Simulation summary

According to r²SCAN+rVV10, IrSbSe [#29] has a density of 10.91 g/cc, an energy above the lowest-energy combination of other phases of -131 meV per atom and an energy of cohesion of 4.92 eV/atom. When IrSbSe (pyrite type, P213) is measured, the density is 11.04 g/cm³ (298 K, ordered, X-ray density).

According to PET-OMAD-S (machine-learned potential), H$_{8}$NbTi$_{3}$ [#221] has a transverse wave speed c$_{T}$ in a polycrystalline solid of 1.371 km/s and a Debye temperature from elastic wave velocities of 241.9 K.